Simulation summary

| Compound | Symmetry | Method | Result |
|---|---|---|---|
| Ca2 F6 Sr1 | #139 | r²SCAN | volume of the conventional unit cell 257.8 Å³; number of formula units Z 2 |
| L12 Pt3Al | - | PET-OMAD-S (machine-learned potential) | volume of the conventional unit cell (4 atoms) 57.99 Å³ |
| Cl4 O2 Pd3 Pt1 | #12 | PBEsol | volume of the conventional unit cell 396.8 Å³; number of atoms in the cell 20 |
| Be3CdS3Se | R3m | LDA | volume of the conventional unit cell (hexagonal axes, Z = 3) 401.1 Å³; volume per atom 16.71 Å³ |
| Fe1 In1 Mo2 Ni2 O8 | #51 | r2SCAN+U | volume of the conventional unit cell (Z = 2) 325.4 Å³ |
| Al2 Nb1 Ni1 | #123 | MS1 | volume of the conventional unit cell (4 atoms) 57.37 Å³ |
| Y3Ge2 | R-3m | LDA | volume of the conventional unit cell (hexagonal axes, Z = 3) 405.0 Å³; volume per atom 27.00 Å³ |
| skippenite (Bi2TeSe2) | - | HSE06+D3 | volume of the conventional unit cell (hexagonal axes) 433.5 Å³; number of atoms in the cell 15; volume per atom 28.90 Å³ |
| Hf2 N4 Sr1 Zr1 | #10 | r²SCAN | volume of the conventional unit cell 103.2 Å³; number of atoms in the cell 8 |
| pseudobrookite-type dialuminium titanium pentaoxide | - | r2SCAN+D3(BJ) | volume of the conventional unit cell 322.0 Å³; number of atoms in the cell 32 |
| Mg1 Pd2 Zr1 | #119 | PBEsol | volume of the conventional unit cell (Z = 8) 548.1 Å³; volume per atom 17.13 Å³ |
| Ge1 Mg4 P8 Sn3 | #1 | PET-MAD-S 1.6 (machine-learned potential) | volume of the conventional unit cell (16 atoms) 391.4 Å³ |
| Au1 Te2 Y6 | #189 | r2SCAN+rVV10 | volume of the conventional unit cell (9 atoms) 245.7 Å³ |
| Cd1 Se4 Sn3 | #123 | PET-MAD-S 1.6 (machine-learned potential) | volume of the conventional unit cell (Z = 1) 210.1 Å³; volume per atom 26.27 Å³ |
| Co1 Mg1 | #221 | optPBE-vdW | volume of the conventional unit cell (Z = 1) 27.93 Å³; volume per atom 13.96 Å³ |
| titanite-type CaSi2O5 | #15 | SevenNet-l3i5 (machine-learned potential) | volume of the conventional unit cell (Z = 4) 331.8 Å³ |
| Ca2 O4 Ti1 | #139 | PBEsol | volume of the conventional unit cell (Z = 2) 172.3 Å³ |
| rock-salt HfC | Fm-3m | WC | volume of the conventional unit cell 98.76 Å³; number of atoms in the cell 8 |
| I6 Na1 Sc2 | #143 | r2SCAN+rVV10 | volume of the conventional unit cell (Z = 1) 330.6 Å³ |
| B2 Cr1 Mn4 Si1 | #140 | r²SCAN | volume of the conventional unit cell (Z = 4) 329.6 Å³ |
| Ta1 Te4 W1 | #187 | rev-vdW-DF2 | volume of the conventional unit cell 157.1 Å³; number of formula units Z 1 |
| wurtzite boron monophosphide | - | PET-OMAD-S (machine-learned potential) | volume of the conventional unit cell (4 atoms) 46.21 Å³ |
| Rh1 Sn1 | #189 | r²SCAN | volume of the conventional unit cell (Z = 3) 116.9 Å³ |
| C1 Ni1 Pb1 | #216 | MACE-MPA-0 (machine-learned potential) | volume of the conventional unit cell (Z = 4) 189.1 Å³ |
| As24 Ca1 Fe8 | #200 | r²SCAN | volume of the conventional unit cell (33 atoms) 574.5 Å³ |
| O11 Ra5 Sr1 | #123 | r2SCAN+rVV10 | volume of the conventional unit cell (17 atoms) 302.8 Å³ |
| Ag1 Ni1 | #166 | MACE-MPA-0 (machine-learned potential) | volume of the conventional unit cell (hexagonal axes, Z = 3) 87.18 Å³ |
| Ca2 O8 Pt3 | #166 | r²SCAN | volume of the conventional unit cell (hexagonal axes, 39 atoms) 515.2 Å³ |
| rhombohedral BiAlO3 | R3c | r2SCAN+D3(BJ)-ATM | volume of the conventional unit cell (hexagonal axes, Z = 6) 330.5 Å³ |
| Ge1 H6 Na2 Si1 | #6 | MACE-MPA-0+D3(BJ) (machine-learned potential) | volume of the conventional unit cell 130.1 Å³; number of formula units Z 1; volume per atom 13.01 Å³ |
| Al3PAsSb | Cm | PBE+D3(BJ) | volume of the conventional unit cell (Z = 2) 285.1 Å³; volume per atom 23.76 Å³ |
| Cs1 O3 Sb1 | #148 | rev-vdW-DF2 | volume of the conventional unit cell (hexagonal axes, Z = 6) 569.1 Å³; volume per atom 18.97 Å³ |